DFT results

CsCu2I3 in Cmcm was studied in r2SCAN+D4, where its unit-cell volume equals 832.3 Å³ and its number of formula units Z equals 4. Au3NbTe4 in P-42m was studied in r2SCAN, where its cell volume (Z = 1) equals 230.7 Å³ and its volume per atom equals 28.84 Å³. Rb2NaCdF6 in Fm-3m was studied in r2SCAN, where its unit cell volume (Z = 4) equals 658.4 Å³ and its volume per atom equals 16.46 Å³. Within r2SCAN, Cs2LiAsO4 in Cmc2_1 is found to have a volume of the unit cell (32 atoms) of 601.3 Å³. Ba4NiSe3 in I4/mmm was studied in r2SCAN+rVV10, where its cell volume (16 atoms) equals 558.7 Å³. Within PET-OMAD-S+D3(BJ) (machine-learned potential), Hg5S2Te3 in I-4m2 is found to have a conventional cell volume of 592.7 Å³ and a number of atoms in the cell of 20. HgGaTeI in P3m1 was studied in r2SCAN+D3(BJ), where its cell volume V (Z = 1) equals 133.2 Å³. cubic indium mononitride was studied in LDA, where its unit cell volume equals 123.3 Å³, its number of atoms in the cell equals 8 and its volume per atom equals 15.42 Å³.